crystal  space group  case  theory  frequency below which heat is carried in 100 nm grains (50%) [cm-1]  frequency below which heat is carried in 100 nm grains (90%) [cm-1]
La₄VOSe₆  P6₃mc  at 600 K  r2SCAN  55  142
RuGa₂  Fddd  at 600 K  r2SCAN  105  204
HoVO₃  Pnma  at 300 K  r²SCAN+U  78  314
Sr₃BN₃  P4/mmm  at 600 K  r2SCAN  85  274
LiAuS  Fddd  at 300 K  r2SCAN  37  119
AgIn5S8  P-42m  at 300 K  r²SCAN+rVV10  53  96
Ba₃MnRu₂O₉  P3̄m1  at 600 K  r²SCAN+U  75  212
Be₂SeS  P4̄m2  at 600 K  r2SCAN  135  244
PSe  P2₁/c  at 300 K  r²SCAN+rVV10  33  132
Li₂Nb₂SeS₃  P3m1  at 300 K  r2SCAN  126  169
TiAuAl  F4̄3m  at 600 K  r2SCAN  76  245
Ba₃Sc₂O₅Te  P4/mmm  at 600 K  r2SCAN  82  338
Cu₆TaNbSe₈  F4̄3m  at 600 K  r2SCAN  37  68
Mg2ZnTe3  Cc  at 300 K  r²SCAN+rVV10  44  85
BaMg5Bi4  P-3m1  at 300 K  r²SCAN+rVV10  44  92
Ca₂AlCrO₅  Ima2  at 600 K  r²SCAN+U  101  510
RbV₅S₈  Cm  at 300 K  r2SCAN  79  171
Cd3Mn2Te5  I-4m2  at 300 K  r²SCAN+rVV10  32  87
NiCr₂TiO₆  R3  at 300 K  r²SCAN+U  128  258
ZrRuI₆  P31m  at 300 K  r²SCAN+rVV10  36  78
RbNaTiO₃  C2/c  at 300 K  r2SCAN  100  462
CsBiO₂  C2/c  at 300 K  r2SCAN  36  321
Sr₃MnN₃  Cmcm  at 600 K  r2SCAN  69  237
CaMg2N2  P-3m1  at 600 K  r2SCAN  162  407